| crystal | symmetry | system | method | remark | result | experimental value |
|---|---|---|---|---|---|---|
| epitaxial SrZrO₃ grown on Ge(001), with 0 added O atoms | - | - | r2SCAN+rVV10 | not checked against measurements | out-of-plane electronic dielectric constant of the film 4.34 | - |
| SrAgGaGe₂ | I4̄m2 | - | HSE06 | - | density of states within about 0.2 eV of the Fermi energy 0.220 states/eV per atom | - |
| TiOsFeAl | F4̄3m | +3.6% (001) biaxial strain | HSE06 | - | net magnetic moment μ 0.74 Bohr magnetons per atom | - |
| LaNiCuSi₂ | P4/nmm | (112) surface plane, Ni termination above Si | r2SCAN | - | outward relaxation of surface Ni atoms relative to the slab center -0.46 Å | - |
| α-SnO | - | - | r2SCAN+rVV10 | - | F_vib including zero-point energy at 50 K 46 meV per atom; F_vib including zero-point energy at 100 K 43 meV per atom; F_vib including zero-point energy at 200 K 28 meV per atom; F_vib including zero-point energy at 298 K 4 meV per atom; F_vib including zero-point energy at 600 K -110 meV per atom; F_vib including zero-point energy at 1000 K -319 meV per atom | - |
| COSe | R3m | - | HSE06+D3 | - | computed electronic band gap 5.30 eV | - |
| LiMg₁₁HgAu₅Al₆O₂₄ | P1̄ | - | r2SCAN+rVV10 | - | density 6.82 g/cm³; E_hull (compound itself excluded from the hull) 43 meV per atom | - |
| Lu₂OsAg | Fm3̄m | - | r2SCAN | - | Lu-5d N(E_F) per eV per Lu atom 0.53; Lu-4f N(E_F) per eV per Lu atom 0.004; Os-5d N(E_F) per eV per Os atom 0.40; Ag-4d N(E_F) per eV per Ag atom 0.068 | - |
| Ag₄ZnIn₇ | P3̄m1 | - | r2SCAN | - | absorption cross section per unit volume of a small sphere in water from 400 to 700 nm 6.3 μm²/μm³; absorption cross section per unit volume of a small sphere in water from 700 to 1350 nm 1.9 μm²/μm³ | - |
| BAs | P4₂/mnm | - | HSE06 | - | computed electronic band gap 1.34 eV | BAs (zincblende, F-43m): band gap 1.82 eV |
| AuInS2 | P42/m | - | PET-OMat-S (machine-learned potential) | without LO-TO splitting | ω_max(Γ) 329 cm⁻¹ | - |
| CrFe2B4 | Immm | - | r2SCAN | - | electric field gradient V_zz at Cr 2.87 ×10²¹ V/m²; EFG asymmetry (Cr) 0.77; modulus of the chromium nuclear quadrupole coupling e²Qq/h 10.4 MHz; highest zero-field quadrupole resonance frequency of the Cr nuclei 5.70 MHz; electric field gradient V_zz at Fe -4.76 ×10²¹ V/m²; EFG asymmetry (Fe) 0.09 | - |